When ordered Hg0.75Zn0.25Se (I-42m) is calculated with HSEsol, the volume of the conventional unit cell is 427.2 Å³ and the number of atoms in the cell is 16.
We ran r²SCAN on NaBaClF2 (P4mm) and found that its cell volume V is 115.0 Å³ and its number of formula units Z is 1.
We ran GGA-PBEsol on Ca2PdCuP2 (P-6m2) and found that its cell volume is 112.3 Å³ and its number of atoms in the cell is 6.
When Pt2Al3 (P-3m1) is calculated with EAM (force field), the unit cell volume is 82.02 Å³ and the number of formula units Z is 1.
We ran PET-OMat-S (machine-learned potential) on SnPbSi4C3Ge3 (Cm) and found that its volume of the unit cell (24 atoms) is 426.4 Å³.
When ZnNi4O6 (Cmcm) is calculated with r²SCAN, the volume of the unit cell is 401.3 Å³, the number of formula units Z is 4 and the volume per atom is 9.120 Å³.
We ran HSE06+D3 on (PCl3)(BrCl) (Cm) and found that its unit-cell volume (Z = 2) is 358.8 Å³.
When perovskite RbMnF3 (Pm-3m) is calculated with GGA-PBEsol (remark: not the ground state), the conventional cell volume (5 atoms) is 75.33 Å³.
We ran r²SCAN on PrNi (Cmcm) and found that its conventional cell volume is 178.1 Å³ and its number of formula units Z is 4.
When YLuCo4Ge4 (Cmmm) is calculated with GGA-PBEsol, the unit cell volume (Z = 2) is 300.7 Å³.
When BaCaP (Pnma) is calculated with DFT-LDA, the volume of the conventional unit cell is 400.3 Å³ and the number of atoms in the cell is 12.
We ran r²SCAN on Cu3AsTe2Se2 (C2) and found that its unit cell volume is 381.9 Å³ and its number of formula units Z is 2.
When ZrSiS (P4/nmm) is calculated with GGA-PBEsol, the unit cell volume is 99.33 Å³, the number of atoms in the cell is 6 and the volume per atom is 16.56 Å³.
When RuGa2 (Fddd) is calculated with MACE-MPA-0 (machine-learned potential), the unit-cell volume is 346.2 Å³, the number of formula units Z is 8 and the volume per atom is 14.42 Å³.
When CdAu2SnSeS3 (Cm) is calculated with r²SCAN+rVV10, the unit-cell volume (16 atoms) is 390.6 Å³ and the volume per atom is 24.41 Å³.
We ran GGA-PBEsol on Zr3Cu4Si2 (P-62m) and found that its volume of the unit cell is 136.0 Å³ and its number of atoms in the cell is 9.
We ran r²SCAN on Co6GaAl5 (Cmmm) and found that its unit cell volume is 271.0 Å³ and its number of atoms in the cell is 24.
When ZrTiSi2 (P-6m2) is calculated with DFT-LDA, the unit cell volume is 68.26 Å³ and the number of formula units Z is 1.
When Tl7Ru8O28 (R-3m) is calculated with r²SCAN, the unit cell volume (hexagonal axes) is 1591 Å³ and the number of atoms in the cell is 129.
When Cu2SnTeSe2 (Imm2) is calculated with r²SCAN, the cell volume V is 299.5 Å³ and the number of atoms in the cell is 12.
We ran SevenNet-0 (machine-learned potential) on Pt2MnGa (Fm-3m) and found that its unit cell volume is 241.5 Å³ and its number of atoms in the cell is 16.
When Zn4CuSi (P4/mmm) is calculated with AM05, the conventional cell volume (Z = 1) is 93.84 Å³.
When Y3TiSn2N2 (P3m1) is calculated with HSE, the volume of the conventional unit cell is 150.3 Å³ and the number of formula units Z is 1.
We ran r²SCAN+rVV10 on La2TeBr2 (R-3m) and found that its volume of the conventional unit cell (hexagonal axes) is 514.2 Å³ and its number of atoms in the cell is 15.
When Al5NP4 (Imm2) is calculated with r²SCAN, the unit cell volume is 360.3 Å³, the number of formula units Z is 2 and the volume per atom is 18.01 Å³.
When Ag2CdSnS4 (I-42m) is calculated with r²SCAN, the unit cell volume (Z = 2) is 392.9 Å³.
We ran vdW-DF3-opt2 on rock-salt EuTe (Fm-3m) and found that its volume of the conventional unit cell (8 atoms) is 267.9 Å³ and its volume per atom is 33.49 Å³.
We ran r²SCAN+SOC on ordered CaMgSn0.75Ge0.25 (I4mm) and found that its volume of the conventional unit cell (24 atoms) is 636.5 Å³.
When L12 PtPd3 (Pm-3m) is calculated with r²SCAN+SOC, the cell volume V (Z = 1) is 60.13 Å³ and the volume per atom is 15.03 Å³.
When Sr3GdB3N6 (R-3m) is calculated with r²SCAN, the volume of the conventional unit cell (hexagonal axes) is 643.1 Å³ and the number of formula units Z is 3.
When HfTi2Mo3C6 (R3m) is calculated with r²SCAN, the unit-cell volume (hexagonal axes, Z = 3) is 378.4 Å³.
We ran r²SCAN on ZnGa2 (Fm-3m) and found that its volume of the unit cell (Z = 4) is 215.6 Å³.